With r2SCAN meta-GGA, we obtain for ZnRh₂Sr (No. 166) a unscreened plasma energy of free electrons of 2.56 eV, a least unscreened plasma energy over polarisations of 1.27 eV, a lowest plasmon of 6.38 eV, a sunlight absorbed by an opaque piece of 48 %, a daylight through a 10 nm film of 37 % and a width of hyperbolic range of 0.00 eV.
With SOGGA, we obtain for Mo₁₀TiTa (No. 2) (remark: doubtful: it includes the strain energy of another functional's geometry) a formation energy of -0.1 eV/atom.